[r2SCAN] marcasite-type NiSe2: magnetic moment per formula unit = 0.00 μB
[r2SCAN] monoclinic Hg3O5S [C2]: magnetic moment per formula unit = 0.00 μB
[HSEsol] orthorhombic GaBe2Ge2N5 [Cmc21]: magnetic moment = 0.00 μB per formula unit
[r2SCAN] orthorhombic GaOHF2 [Pnma]: magnetic moment per formula unit = 0.00 μB
[r2SCAN] Ba2Sc2Mg15 [R-3m]: magnetic moment = 1.7 μB per formula unit
[r2SCAN+rVV10] Sc5Te6Se2 [C2/m]: magnetic moment = 0.00 μB/formula unit
[r2SCAN] tetragonal RhKP [P4/nmm]: total spin moment = 0.00 μB/formula unit
[r2SCAN] orthorhombic In3N [Imm2]: net moment per formula unit = 0.00 μB
[HSE06] 2H-BaMnO3 [P63/mmc] (remark: other calculations of this phase find no net moment): total magnetic moment = 3.0 μB per formula unit
[r2SCAN+rVV10] monoclinic Sn2AlAgS4 [P21/c]: magnetic moment = 0.00 μB/formula unit
[r2SCAN+U] monoclinic V4CoNiO12 [C2] (remark: the magnetic order is undecided): net moment per formula unit = 5.00 μB
[rVV10] Li2IrCl6 [R-3]: magnetic moment = 0.98 μB/formula unit